Calculated properties

compound, symmetry, theory, result
tetragonal Ga2SbSe, "P4/mmm, no. 123", HSE06, unit-cell volume 88.53 Å³; number of atoms in the cell 4
tetragonal TaNb2Si2, "P4/mbm, no. 127", MACE-MPA-0 (machine-learned potential), unit cell volume 156.7 Å³; number of formula units Z 2; volume per atom 15.67 Å³